Computed values

F6 Hg2 Mg2 O1 (No. 227); DFT (r2SCAN); energy above hull (E_hull) 0.0 meV per atom; crystal binding energy relative to isolated atoms 3.79 eV/atom; ρ_calc 7.03 g/cm^3; energy of formation including the spin-orbit interaction -2.644 eV/atom
Mg2 Se1 Te1 (No. 122), point defect F(Te); hybrid DFT (HSE06) (remark: further charges may be stable); (+1/−1) charge transition level above the VBM 2.61 eV; (+1/−1) charge transition level below the CBM 0.66 eV
Al1 B1 Cu2 S4 (No. 82); DFT (r2SCAN); fixed-lattice dE_VBM/dT at 300 K 0.00 meV/K; zero-point shift ΔE_VBM without lattice expansion 34 meV; valence band edge shift at 300 K (fixed lattice) 27 meV
CuGeS3 (P21/m); r²SCAN+rVV10; avg. on-site spring constant k of Cu 117 N/m; avg. on-site spring constant k of Ge 243 N/m; avg. on-site spring constant k of S 143 N/m
Nb5 O9 Sr2 (No. 123), (101)-oriented surface, terminated by half a plane of O, with SrNbO, NbO, SrNbO, 2 O and Nb2O2 beneath; DFT (r2SCAN); electron work function 2.55 eV
Ba(N3)Cl (P21/m), holes; r²SCAN+SOC (remark: The holes are so heavy that they may hop rather than move in bands, which the calculation assumes); S (600 K, doping 1e+18 cm⁻³) 838 μV/K; S (600 K, doping 1e+19 cm⁻³) 639 μV/K; S (600 K, doping 1e+20 cm⁻³) 441 μV/K; S (600 K, doping 1e+21 cm⁻³) 241 μV/K
Bi6 O16 P2 Ti1 (No. 5), positive charge carriers (holes); r²SCAN+SOC (remark: The holes are so heavy that they may hop rather than move in bands, which the calculation assumes); maximum S²σ/τ at 300 K 11 ×10¹⁰ W/(m K² s); maximum S²σ/τ at 600 K 17 ×10¹⁰ W/(m K² s); maximum S²σ/τ at 900 K 19 ×10¹⁰ W/(m K² s)
Pa1 Pb3 (No. 221); DFT (PBEsol); incompressibility 76 GPa
amorphous Al2O3, electrons trapped by the film itself; hybrid DFT (HSE06) (remark: this method missed its lab check; a learned potential made the glass); σ of the vertical level E − E_V over sites, q = -1 → 0 0.42 eV; σ of the vertical level E − E_V over sites, q = -2 → -1 0.30 eV
Ca3 Ga9 Pt2 (No. 71); DFT (r2SCAN); width of the hyperbolic frequency range 0.00 eV; interband ε_2 averaged over 800–2500 nm 42
As3 P1 S2 Sc6 (No. 12); DFT (r2SCAN); incompressibility 97 GPa
tetragonal NaGdW2O8 (No. 82); r²SCAN+U+rVV10; computed bandgap 4.42 eV
Al2 Ba3 Ge2 (No. 71), (011)-oriented surface, terminated by half a plane of Ba, with Ba and Ge beneath; DFT (r2SCAN); surface energy 0.77 J/m^2
O8 Rb1 Ru1 S2 (No. 12); r²SCAN shifted to the HSE06 gap; index of refraction at 589 nm along a principal axis tilted 18° from a 1.71; index of refraction at 589 nm for light polarized 13° from the c-axis 1.76; b-axis refractive index at 589 nm 1.87
Li3Pd3Zn2 (R3m); DFT (r2SCAN); unscreened plasma energy of the conduction electrons 5.61 eV; −ε_1/ε_2 at 633 nm 0.84; solar energy absorption of an opaque layer 27 %; luminous transmittance of a 10 nm thick film 36 %; width of the hyperbolic frequency range 0.00 eV; interband ε_2 averaged over 800–2500 nm 41
In31 P32 Ti1 (No. 215); hybrid DFT (HSE06); computed bandgap 1.45 eV